Calculated properties

1. ZrTiO4 [P2/c]: r2SCAN S_vib(50 K) 3.0 J/(mol K), S_vib(100 K) 17.4 J/(mol K), S_vib(200 K) 58.2 J/(mol K), S_vib(298 K) 97.2 J/(mol K), S_vib(600 K) 184.8 J/(mol K), S_vib(1000 K) 257.4 J/(mol K); vs experimental value: ZrTiO4 (Pbcn): standard entropy 116.7 J/(mol K) (298 K)
2. CuMnTeS [R3m]: r2SCAN S_vib(50 K) 24.4 J/(mol K), S_vib(100 K) 58.8 J/(mol K), S_vib(200 K) 112.4 J/(mol K), S_vib(298 K) 148.4 J/(mol K), S_vib(600 K) 216.0 J/(mol K), S_vib(1000 K) 266.4 J/(mol K)